Crystal & Space group & Case & Functional & Remark & Emission width at 300 K (electron capture at charge +1) [eV] \\
\hline
barium zinc niobate & P-3m1 & Co$_{\mathrm{Zn}}$ center & r²SCAN with HSE06 band edges & further charges may be stable & 0.61 \\